At the r²SCAN+rVV10 shifted to the HSE06 gap level, CdGaF5·7H2O (P-1) shows a long-wavelength index of refraction of 1.45, an electronic dielectric constant of 2.10, an index of refraction n for 589 nm light of 1.46, a long-wavelength refractive-index anisotropy of 0.025, an optical birefringence at 589 nm of 0.025 and an Abbe coefficient of 89. As measured, CdGaF5(H2O)7 (phase not stated) has a refractive index of 1.45 (at 589 nm).
According to r²SCAN+rVV10 shifted to the HSE06 gap, SrYCuTeSe2 (Cmcm) has a long-wavelength index of refraction of 2.62, an electronic dielectric constant of 6.86, an index of refraction n for 589 nm light of 2.87, a long-wavelength refractive-index anisotropy of 0.107, an optical birefringence at 589 nm of 0.146 and a photon energy at which the direct absorption coefficient reaches 1 μm⁻¹ of 2.48 eV.
According to r²SCAN shifted to the HSE06 gap, Dy3Si3O10F (P21/c) has a long-wavelength index of refraction of 1.72, an electronic dielectric constant of 2.96, an index of refraction n for 589 nm light of 1.74, a long-wavelength refractive-index anisotropy of 0.032, an optical birefringence at 589 nm of 0.034 and an Abbe coefficient of 69.
At the r²SCAN+rVV10 shifted to the HSE06 gap level, Nd3S2Cl5 (P21/c) shows a long-wavelength index of refraction of 2.11, an electronic dielectric constant of 4.46, an index of refraction n for 589 nm light of 2.18, a long-wavelength refractive-index anisotropy of 0.072, an optical birefringence at 589 nm of 0.085 and an Abbe coefficient of 23.
According to r²SCAN+rVV10 shifted to the HSE06 gap, Rb2PaS3 (C2/m) has a long-wavelength index of refraction of 2.02, an electronic dielectric constant of 4.10, an index of refraction n for 589 nm light of 2.10, a long-wavelength refractive-index anisotropy of 0.069, an optical birefringence at 589 nm of 0.079 and a photon energy at which the direct absorption coefficient reaches 1 μm⁻¹ of 2.75 eV.
According to r²SCAN+rVV10 shifted to the HSE06 gap, BaTe2F10 (C2/c) has a long-wavelength index of refraction of 1.64, an electronic dielectric constant of 2.69, an index of refraction n for 589 nm light of 1.66, a long-wavelength refractive-index anisotropy of 0.080, an optical birefringence at 589 nm of 0.086 and an Abbe coefficient of 49.
At the r²SCAN+U shifted to the HSE06 gap level, Li4Ni2OF7 (Cm) shows a long-wavelength index of refraction of 1.53, an electronic dielectric constant of 2.33, an index of refraction n for 589 nm light of 1.56, a long-wavelength refractive-index anisotropy of 0.111, an optical birefringence at 589 nm of 0.151 and an Abbe coefficient of 15.
At the r²SCAN+U+rVV10 shifted to the HSE06 gap level, CsCoCrCl6 (C2) shows a long-wavelength index of refraction of 1.75, an electronic dielectric constant of 3.07, an index of refraction n for 589 nm light of 1.79, a long-wavelength refractive-index anisotropy of 0.021, an optical birefringence at 589 nm of 0.027 and an Abbe coefficient of 25.
According to r²SCAN+rVV10 shifted to the HSE06 gap, CaAgSeI (R-3m) has a long-wavelength index of refraction of 2.28, an electronic dielectric constant of 5.22, an index of refraction n for 589 nm light of 2.43, a long-wavelength refractive-index anisotropy of 0.024, an optical birefringence at 589 nm of 0.036 and a photon energy at which the direct absorption coefficient reaches 1 μm⁻¹ of 2.57 eV.
At the r²SCAN+rVV10 shifted to the HSE06 gap level, C11H15BO3 (P-1) shows a long-wavelength index of refraction of 1.71, an electronic dielectric constant of 2.91, an index of refraction n for 589 nm light of 1.74, a long-wavelength refractive-index anisotropy of 0.230, an optical birefringence at 589 nm of 0.260 and an Abbe coefficient of 29.
At the r²SCAN+rVV10 shifted to the HSE06 gap level, Na4Ac3SbS8 (R-3m) shows a long-wavelength index of refraction of 2.41, an electronic dielectric constant of 5.81, an index of refraction n for 589 nm light of 2.62, a long-wavelength refractive-index anisotropy of 0.156, an optical birefringence at 589 nm of 0.222 and an Abbe coefficient of 7.4.
According to r²SCAN shifted to the HSE06 gap, CsNbB2O6 (Pmn21) has a long-wavelength index of refraction of 1.78, an electronic dielectric constant of 3.17, an index of refraction n for 589 nm light of 1.81, a long-wavelength refractive-index anisotropy of 0.020, an optical birefringence at 589 nm of 0.022 and an Abbe coefficient of 34.
At the r²SCAN shifted to the HSE06 gap level, Pr4CuO7 (C2/m) shows a long-wavelength index of refraction of 2.11, an electronic dielectric constant of 4.46, an index of refraction n for 589 nm light of 2.21, a long-wavelength refractive-index anisotropy of 0.368, an optical birefringence at 589 nm of 0.537 and an Abbe coefficient of 12.
According to r²SCAN+U shifted to the HSE06 gap, BiCo2F9 (C2) has a long-wavelength index of refraction of 1.71, an electronic dielectric constant of 2.94, an index of refraction n for 589 nm light of 1.77, a long-wavelength refractive-index anisotropy of 0.088, an optical birefringence at 589 nm of 0.110 and an Abbe coefficient of 16.
At the r²SCAN+rVV10 shifted to the HSE06 gap level, C2H8Co3O10S2 (P21/c) shows a long-wavelength index of refraction of 1.67, an electronic dielectric constant of 2.79, an index of refraction n for 589 nm light of 1.69, a long-wavelength refractive-index anisotropy of 0.046, an optical birefringence at 589 nm of 0.053 and an Abbe coefficient of 57.